At the r2SCAN+rVV10 level, Cs2Rb2ZnAs2 (space group R-3m) (at 300 kelvin) shows a lattice thermal conductivity κ_L of an individual 100 nm crystallite along the a axis of 0.63 W m⁻¹ K⁻¹, a lattice thermal conductivity along the b axis within a single 100 nm grain of 0.63 W m⁻¹ K⁻¹ and a lattice contribution to the thermal conductivity along c within one grain of size 100 nm of 0.46 W m⁻¹ K⁻¹.
According to r2SCAN+U, SrMn3(P2O7)2 (space group P21/c) (at 600 K) has a lattice thermal conductivity κ_L of an individual 100 nm crystallite along the a axis of 1.5 W m⁻¹ K⁻¹, a lattice thermal conductivity along the b axis within a single 100 nm grain of 1.3 W m⁻¹ K⁻¹ and a lattice contribution to the thermal conductivity along c within one grain of size 100 nm of 1.5 W m⁻¹ K⁻¹.
According to r²SCAN, Sc4Zr3O12 (space group P-1) (at 600 kelvin) has a lattice thermal conductivity κ_L of an individual 100 nm crystallite along the a axis of 2.0 W m⁻¹ K⁻¹, a lattice thermal conductivity along the b axis within a single 100 nm grain of 2.1 W m⁻¹ K⁻¹ and a lattice contribution to the thermal conductivity along c within one grain of size 100 nm of 2.0 W m⁻¹ K⁻¹.
According to r2SCAN+rVV10, defect chalcopyrite CdAl2Te4 (at 600 kelvin) has a lattice thermal conductivity κ_L of an individual 100 nm crystallite along the a axis of 1.1 W m⁻¹ K⁻¹, a lattice thermal conductivity along the b axis within a single 100 nm grain of 1.1 W m⁻¹ K⁻¹ and a lattice contribution to the thermal conductivity along c within one grain of size 100 nm of 1.2 W m⁻¹ K⁻¹.
According to r²SCAN, Ca9O2F14 (space group P-3) (at 300 kelvin) has a lattice thermal conductivity κ_L of an individual 100 nm crystallite along the a axis of 2.3 W m⁻¹ K⁻¹, a lattice thermal conductivity along the b axis within a single 100 nm grain of 2.3 W m⁻¹ K⁻¹ and a lattice contribution to the thermal conductivity along c within one grain of size 100 nm of 2.3 W m⁻¹ K⁻¹.
According to r²SCAN, CaBi2SnO8 (space group Cmmm) (at 600 K) has a lattice thermal conductivity κ_L of an individual 100 nm crystallite along the a axis of 4.2 W m⁻¹ K⁻¹, a lattice thermal conductivity along the b axis within a single 100 nm grain of 3.0 W m⁻¹ K⁻¹ and a lattice contribution to the thermal conductivity along c within one grain of size 100 nm of 4.7 W m⁻¹ K⁻¹.
According to r²SCAN, Ca3Hf2ZrN6 (space group C2/m) (at 300 kelvin) has a lattice thermal conductivity κ_L of an individual 100 nm crystallite along the a axis of 7.4 W m⁻¹ K⁻¹, a lattice thermal conductivity along the b axis within a single 100 nm grain of 7.1 W m⁻¹ K⁻¹ and a lattice contribution to the thermal conductivity along c within one grain of size 100 nm of 4.0 W m⁻¹ K⁻¹.
At the r²SCAN level, SrGaH5 (space group Pnma) (at 300 kelvin) shows a lattice thermal conductivity κ_L of an individual 100 nm crystallite along the a axis of 1.3 W m⁻¹ K⁻¹ and a lattice contribution to the thermal conductivity along c within one grain of size 100 nm of 1.3 W m⁻¹ K⁻¹.